First-principles data

MS-B86bl predicts that Nb₆FeBi₂ (space group P-62m) (-4.5% equibiaxial strain in (11-20)) has a density of states within about 0.2 eV of the Fermi level of 0.776 states/eV per atom.